First-principles data

As4S5 (P2_1/m) | r²SCAN+D4 | ρ: 3.32 g/cm3 | energy relative to competing phases: 7 meV per atom; vs experiment: density = 3.41 g/cm³ (uzonite, from X-ray cell)